The Cu(Te) defect in Te2SeO7 [Pmn2_1, no. 31] was studied in the study of a defect (r2SCAN+rVV10, along one configuration coordinate), where its width of the defect's emission band at half its height, at 300 K equals 0.60 eV and its defect's Huang-Rhys factor equals 12.0.